1. triclinic C16H12CoN8 (P-1): r²SCAN+rVV10 layer thickness between outermost nuclei 4.90 Å, layer spacing in the crystal 5.95 Å, shortest contact between layers 2.16 Å
2. monoclinic PtTiF6 (C2/m): r²SCAN+rVV10 layer thickness between outermost nuclei 2.90 Å, layer spacing in the crystal 4.13 Å, shortest contact between layers 2.81 Å
3. triclinic CuS2O6F2 (P-1): r²SCAN+rVV10 layer thickness between outermost nuclei 6.23 Å, layer spacing in the crystal 6.74 Å, shortest contact between layers 2.81 Å
4. monoclinic C2H9BKN (P2_1/c): r²SCAN+rVV10 layer thickness between outermost nuclei 9.57 Å, layer spacing in the crystal 10.60 Å, shortest contact between layers 2.42 Å
5. rhombohedral ordered Sr0.75Ca0.25Br2 (R-3m): r²SCAN+rVV10 layer thickness between outermost nuclei 3.21 Å, layer strain when freed -1.4 %, layer spacing in the crystal 5.96 Å, shortest contact between layers 3.84 Å